First-principles data

CoRh2Se6 (space group C2/m, no. 12); DFT-r2SCAN; distance between the nearest cobalt and selenium atoms: 2.37 angstrom; distance between the nearest rhodium and selenium atoms: 2.45 angstrom
C5H6N2S (space group C2/c, no. 15); r2SCAN+rVV10; Vzz(S): 19.8 ×10²¹ V/m²; S quadrupolar asymmetry parameter ηQ: 0.66; magnitude of CQ(S): 33.3 MHz; S NQR frequency ν_NQR (highest line): 17.8 MHz
Ba3Sr2Mg3 (space group Immm); DFT-r2SCAN; Vzz(Sr): 2.97 ×10²¹ V/m²; magnitude of CQ(Sr): 21.9 MHz; Sr NQR frequency ν_NQR (highest line): 3.63 MHz
Rb3MgCl5 (space group I4/mcm, no. 140); r2SCAN+rVV10; hole effective mass in the ab plane: 5.5 m0; effective hole mass along the crystallographic c axis: 8.6 m0
Cr2VSe4 (space group C2/m, no. 12); r2SCAN and HSE06; optical dielectric constant: 10.1; ε0 − ε∞: 2.40; index of refraction: 3.18; birefringence magnitude: 0.243; R (below Eg): 0.272; clamped-ion polarisability: 24.7 Å³ per formula unit
rock-salt ZnO, uniaxial strain ∥ [111]: -1.5%; PBEsol+D4; lowest ω_opt(Γ) (< 0 if imaginary): 243.7 cm^-1; relative permittivity εr (electronic contribution, averaged over directions): 5.377; long-wavelength index of refraction (isotropic average): 2.319; birefringence Δn (ne − no): -0.014 [measured: unstrained ZnO (wurtzite, P63mc): electronic permittivity 3.7 (298 K); unstrained ZnO (zincite, P63mc): refractive index 2.013 (at 589 nm), size of the birefringence 0.016 (at 589 nm, natural crystal, 99.63% ZnO)]
Hf2Zr4RuSn2 (space group Amm2); DFT-r2SCAN; heat of formation: -0.46 eV/atom
Nb6W2Mo (space group C2/m, no. 12); DFT-r2SCAN; interband ε2 at 0.5 eV: 70; interband ε2 at 0.75 eV: 36; interband ε2 at 1 eV: 25; interband ε2 at 1.25 eV: 22; interband ε2 at 1.5 eV: 22; interband ε2 at 2 eV: 24
ZnInGaO4 (space group R3m, no. 160), Rh replacing In; r2SCAN with HSE06 band edges; PL FWHM (300 K, electron capture, initial charge +1): 0.51 eV
MgHgSe2 (space group P3m1, no. 156); r2SCAN + SOC; spin-splitting energy ΔE (VB): 0.00 meV; coefficient α of the SOC-induced valence-band spin splitting: 0.06 eV Å; CB spin splitting: 0.00 meV; k-linear conduction-band spin-splitting coefficient: 0.31 eV Å
Si/Si0.34375Ge0.65625 on Si(001); HSE06 + SOC; electron barrier from the first layer into the second layer: 0.234 eV; hole barrier from the first layer into the second layer: -0.690 eV; computed energy gap of the first layer: 1.12 eV; computed energy gap of the second layer: 0.667 eV
YScIn2N4 (space group R3m); SevenNet-l3i5 (machine-learned potential); heat of formation: -0.78 eV/atom